r2SCAN+rVV10 run on NaSr2YSe4 [#10] finished: hole effective mass along [010] = 0.63 m₀, effective hole mass along a direction 3° from the a axis = 1.1 m₀, hole effective mass m_h* at 3° from the (001) normal = 1.8 m₀
r2SCAN+U run on LiMnAs2O7 [#1] finished: hole effective mass along a direction 13° from [110] = 5.0 m₀, hole effective mass along a direction 15° from [1−11] = 8.8 m₀